Calculated properties

1. Ni19Ge12 [#5]: r²SCAN Ni-projected ⟨ω_ph⟩ 185 cm^-1, Ge-projected ⟨ω_ph⟩ 173 cm^-1
2. Pb2FeTaO6 [P4/mmm], -1.2% biaxial strain in the (110) plane: r2SCAN+SOC (remark: not the ground state) total magnetic moment per atom 0.5 μB per atom
3. Ga5AgSe8 [#111]: r2SCAN+rVV10 G-modulus 20.3 GPa, E-modulus 52.6 GPa, Poisson's ratio ν 0.29, ρ 5.28 g/cm3, inverse volume compressibility 41.5 GPa, universal anisotropy factor A_U 1.1
4. barium monosilicide [#63]: r²SCAN superconducting T_c for a Coulomb pseudopotential of 0.10 0.00 K, superconducting T_c for a Coulomb pseudopotential of 0.16 0.00 K
5. Pt9VZr2 [#123]: r²SCAN resistivity × MFP, worst axis 33.6 ×10⁻¹⁶ Ω m², charge-current spin polarization P_j 1 %
6. Pt3SnSe8 [#164], V_Pt[0] center (site 2 of 2), periodic cell with 36 atoms: LDA N(E) within ~0.4 eV of E_F 0.343 states/eV per atom
7. Ca2SnO4 [Pbam], Sn on Ca's site: r2SCAN with HSE06 band edges (remark: further charges may be stable) zero-phonon line for hole capture in charge state 0 3.07 eV, d_FC (hole capture, initial charge state 0) 1.02 eV, mean energy of the phonons coupled to hole capture by a centre of charge 0 54 meV, lower limit of the Huang-Rhys parameter for hole capture at q = 0 18.8, classical activation barrier to radiationless hole capture at a centre of charge 0 1.02 eV, peak emission energy E_em for hole capture at charge 0 (if radiative) 2.04 eV
8. Ti6Ba2O13 [#12], La_Ti center (site 3 of 3), 1 in every 12 substituted: PBEsol N(E) within ~0.4 eV of E_F 0.277 states/eV per atom
9. YBS3O12 [#15], Zr_Y center: r2SCAN with HSE06 band edges spectral width of the emission at room temperature (h⁺ capture, initial q = 0) 0.77 eV
10. Hf8CN7 [P2/m], neutral N vacancy (site 3 of 5), 32-atom cell, from the pure elements: PET-OMAD-S (machine-learned potential) formation energy E_f 3.7 eV
11. Cmcm DyCl3(001) on C2/c Li3TaO4(001): r2SCAN+rVV10 ideal work of separation (W_sep) 0.203 J m⁻², minimum interfacial distance 2.94 Å, dipole potential step across the interface -0.268 eV
12. MnCeSi2 [#63], (010) slab, outermost layer Si, subsurface Ce: r²SCAN work function Φ 4.6 eV
13. Na3Sc(BO3)2 [P21/c], at 300 K: r²SCAN median phonon group velocity (heat-carrying modes, κ_max direction) 2.6 km s⁻¹
14. GaB3N2P2 [Cm], neutral B-on-Ga antisite (3-fold site), 32-atom cell, from the pure elements: r2SCAN+rVV10 formation energy E_f 0.0 eV
15. Al9Ir2Ca [#141]: r²SCAN Ca-3d N(E_F) per eV per Ca atom 0.42, Ir-5d N(E_F) per eV per Ir atom 0.39, Al-3p N(E_F) per eV per Al atom 0.26
16. Nb4Ta4Ti [#139]: r²SCAN computed band gap 0.0 eV